Simulation summary

## Ca₃LuO₁₂Ti₄ in Pm
r2SCAN+U results
magnetic moment: 0.05 μB per atom

## TiCrMo2C2N2 in P-3m1, 2 + 2 superlattice
DFT-HSE06 results
magnetic moment: 0.10 μB per atom